trigonal HfTi2S6 in P-31m, -0.5% (0001) biaxial strain; r2SCAN+D3(BJ); lattice constant a 6.005 angstrom; cell length c 5.772 angstrom; crystal density 4.299 g/cm^3; mean nearest-neighbor separation 2.437 angstrom; minimum distance from S to its nearest neighbors 2.428 angstrom; maximum distance from S to its first-shell neighbors 2.511 angstrom
Mo3VS3Se5 in P3m1; rev-vdW-DF2; lattice constant a 3.255 angstrom; cell length c 25.15 angstrom; crystal density 5.970 g/cm^3; mean nearest-neighbor separation 2.474 angstrom
monoclinic HfZrSn2S8 in C2/m, -1.2% (001) biaxial strain; r2SCAN meta-GGA; lattice constant a 12.65 angstrom; cell length b 7.256 angstrom; cell length c 7.336 angstrom; crystal density 4.545 g/cm^3; mean nearest-neighbor separation 2.544 angstrom; minimum distance from Sn to its nearest neighbors 2.546 angstrom
orthorhombic Sc6CoNi in Pmmm, [010] axis strained uniaxially by -1.2%; DFT (PBEsol); lattice constant a 3.153 angstrom; cell length b 6.242 angstrom; cell length c 7.881 angstrom; crystal density 4.147 g/cm^3; mean nearest-neighbor separation 2.780 angstrom; minimum distance from Sc to its nearest neighbors 2.662 angstrom